DFT results

[r2SCAN] InAg2AsS4 (No. 1): occupied As 4s band centre relative to the VBM = -10.81 eV, occupation n_4p per As atom = 2.7, occupation n_3p per S atom = 4.7, occupied S 3p band centre relative to the VBM = -3.41 eV
[r2SCAN+rVV10] Pb3Po2Br2 (No. 12): occupied Br 4p band centre relative to the VBM = -3.20 eV